magnesium disulfate (space group P-1), O interstitial / r²SCAN with HSE06 band edges / number of unpaired electrons in the +1 charge state 1 / number of unpaired electrons in the 0 charge state 0.00 / number of unpaired electrons in the -1 charge state 1 / number of unpaired electrons in the -2 charge state 0.00
cadmium(II) sulfide (space group P63mc), Cd monovacancy, site 2b at 1/3 2/3 0.83 / r²SCAN+rVV10 with HSE06 band edges (remark: further charges may be stable) / number of unpaired electrons in the +2 charge state 0.00 / number of unpaired electrons in the -1 charge state 1 / number of unpaired electrons in the -2 charge state 0.00
CaSi(BO3)2 (space group R-3), Ca vacancy / r²SCAN with HSE06 band edges / number of unpaired electrons in the +4 charge state 0.00 / number of unpaired electrons in the +3 charge state 1 / number of unpaired electrons in the +2 charge state 0.00 / number of unpaired electrons in the -1 charge state 1 / number of unpaired electrons in the -2 charge state 0.00
IGZO (space group R3m), vanadium at the Ga position / r²SCAN with HSE06 band edges / number of unpaired electrons in the +2 charge state 0.00 / number of unpaired electrons in the +1 charge state 1 / number of unpaired electrons in the 0 charge state 2
barium metaantimonate (space group P-31m), C at the O position / r²SCAN with HSE06 band edges (remark: further charges may be stable) / number of unpaired electrons in the +4 charge state 0.00 / number of unpaired electrons in the +2 charge state 0.00 / number of unpaired electrons in the 0 charge state 0.00 / number of unpaired electrons in the -1 charge state 1 / number of unpaired electrons in the -2 charge state 0.00
MgGa4O7 (space group C2/c), Zn at the Ga position, site 8f at 0.12 0.44 0.71 / r²SCAN with HSE06 band edges / number of unpaired electrons in the +1 charge state 0.00 / number of unpaired electrons in the 0 charge state 1 / number of unpaired electrons in the -1 charge state 0.00
γ-tin(IV) nitride, Fe at the Sn position, site 16d at 0.5 0.5 0.5 / r²SCAN with HSE06 band edges (remark: further charges may be stable) / number of unpaired electrons in the +1 charge state 3 / number of unpaired electrons in the 0 charge state 2
TeSe2 (space group R-3m), As at the Se position / r²SCAN+rVV10 with HSE06 band edges / number of unpaired electrons in the +3 charge state 0.00 / number of unpaired electrons in the +2 charge state 1 / number of unpaired electrons in the -1 charge state 0.00
BaCa5Te6 (space group C2/m), Mn at the Ca position, site 2d at 0 0.5 0.5 / r²SCAN+rVV10 with HSE06 band edges / number of unpaired electrons in the +1 charge state 4 / number of unpaired electrons in the 0 charge state 5
diamond cubic elemental silicon (space group Fd-3m), Te substitutional / r²SCAN with HSE06 band edges (remark: further charges may be stable) / number of unpaired electrons in the +2 charge state 0.00 / number of unpaired electrons in the +1 charge state 1 / number of unpaired electrons in the 0 charge state 0.00
Rb2Cd(SeO3)2 (space group R-3m), O interstitial / r²SCAN with HSE06 band edges (remark: further charges may be stable) / number of unpaired electrons in the 0 charge state 0.00 / number of unpaired electrons in the -1 charge state 1 / number of unpaired electrons in the -2 charge state 0.00
Ti2O(PO4)2 (space group P-1), interstitial Li / r²SCAN with HSE06 band edges (remark: further charges may be stable) / number of unpaired electrons in the +1 charge state 0.00 / number of unpaired electrons in the 0 charge state 1